Calculated properties

crystal, space group, theory, reflectivity at 450 nm [%], reflectivity at 550 nm [%], reflectivity at 633 nm [%], reflectivity at 650 nm [%]
Sr2Ag3In4Ga, "P-4m2, #115", r2SCAN, 51, 62, 67, 68
TaMo3, "P2_1/m, #11", r2SCAN, 59, 58, 60, 60
Ni2GaGe, "P2_1, #4", r2SCAN, 48, 54, 57, 58
BaRhAs, "P2_13, #198", r2SCAN+rVV10, 49, 49, 49, 48
YRh2Al10, "Cmcm, #63", r2SCAN, 60, 61, 62, 62
V6RhSi, Pm-3, r2SCAN, 61, 67, 69, 70
YPt7Si2, "I4/mmm, #139", r2SCAN, 54, 53, 56, 56
Y5P4S, "I4/m, #87", r2SCAN, 33, 32, 31, 31
Ti2VPdN, "P4/mmm, #123", r2SCAN, 53, 56, 57, 57
Mg5Rh2Zn5, "C2/m, #12", r2SCAN, 57, 65, 61, 59
Ca2Cu3Ge, "P6_3/mmc, #194", r2SCAN, 54, 49, 52, 54
BaYPt2Ga2, "P-3m1, #164", r2SCAN, 40, 57, 65, 65
Nb2GaN, "P6_3/mmc, #194", r2SCAN, 57, 57, 57, 57
BaLa4Au5, "P4/mmm, #123", r2SCAN, 41, 65, 60, 58
KTl2Sb, "Cmcm, #63", r2SCAN+rVV10, 56, 49, 45, 44
Ca2Ag6In, P-3m1, r2SCAN, 78, 79, 79, 79
YPtCuGa2, "P4/nmm, #129", r2SCAN, 41, 58, 65, 66
TaAl3, I4/mmm, r2SCAN, 52, 50, 54, 56
AgIn5O8, "F-43m, #216", r2SCAN, 15, 13, 12, 12
Hf2PdAl, "P4/nmm, #129", r2SCAN, 43, 52, 55, 56
HfZrFe2, "P4/mmm, #123", r2SCAN, 50, 51, 54, 54
Y3Rh9Sn3Si2, P-62m, r2SCAN, 48, 54, 54, 54
Sc2BiSe, "R-3m, #166", r2SCAN, 42, 40, 38, 38
Y6Ge3AsS2, C2/m, r2SCAN, 32, 32, 35, 36